{"formula": "MgCl2 (anhydrous magnesium chloride)", "sg": "Fd-3m", "case": "temperature: 300, grain: 20", "xc": "Boltzmann equation in PET-MAD, on a structure that the potential relaxed and DFT didn't", "mean LTC in 20 nm grains at 300 K from Boltzmann transport calculations using a machine-learned force field [W/mK]": 1.77}
{"formula": "delta-aluminium oxide hydroxide", "sg": "Pmn2_1", "case": "temperature: 300, grain: 20", "xc": "Boltzmann equation in PET-MAD, on a structure that the potential relaxed and DFT didn't", "mean LTC in 20 nm grains at 300 K from Boltzmann transport calculations using a machine-learned force field [W/mK]": 12.23}